| Crystal | Space group | System | Functional | Remark | Result |
|---|---|---|---|---|---|
| Br6IrK2 | Fm-3m | - | r²SCAN+SOC | - | electronic density of states near the Fermi level (within about 0.2 eV) 0.507 states/eV per atom |
| AsAuZn | F-43m | - | r²SCAN+D4 | - | electronic density of states near the Fermi level (within about 0.4 eV) 0.276 states/eV per atom |
| amorphous silicon magnesium aluminum oxide (Mg/(Si+Mg+Al) = 0.31, Al/(Si+Mg+Al) = 0.28) | - | - | r²SCAN+rVV10 | a learned potential made the glass | average Al Born effective charge Z* 2.73 e; average Mg Born effective charge Z* 2.03 e; average O Born effective charge Z* -1.70 e; average Si Born effective charge Z* 3.07 e |
| Al2SiO5 | Pnnm | +1.8% shear strain between [100] and [001] | PBEsol | - | hole effective mass mh* harmonically averaged over directions 3.068 mₑ; elastic strain energy 0.847 meV/atom; τ 1.409 GPa |